DFT results

## Zr3Mn2Pt (P4/mmm)
r2SCAN meta-GGA results
net magnetic moment: 0.00 μB/formula unit

## CsLuCdTe3 (Cmcm)
r2SCAN+rVV10 results
net moment per formula unit: 0.00 μB

## orthorhombic cesium auride (Pnma, orthorhombic)
r2SCAN+rVV10 results
total magnetic moment: 0.00 μB per formula unit

## orthorhombic Ba₂IrSi₅ (Amm2, orthorhombic)
DFT (PBE) results
net moment per formula unit: 0.00 μB